Simulation summary

## Cs₂TlCl₅ in I4mm, no. 107
WC results
remark: doubtful: it includes the strain energy of another functional's geometry
formation energy: -1.44 eV per atom